First-principles data

Q: What does r2SCAN+U give for CeU2O6 (I4/mmm)?
A: The conventional cell volume is 245.2 Å³ and the number of formula units Z is 2.

Task: estimate the LDA result for ZrO2 (P42/nmc).
Answer: volume of the conventional unit cell (Z = 2) 64.60 Å³ and volume per atom 10.77 Å³

Q: What does r2SCAN give for Hf4C3N (R-3m)?
A: The unit cell volume (hexagonal axes, Z = 3) is 295.2 Å³ and the volume per atom is 12.30 Å³.

Q: What does r2SCAN give for Ag4Cu (Pmmm)?
A: The unit cell volume (Z = 2) is 161.8 Å³.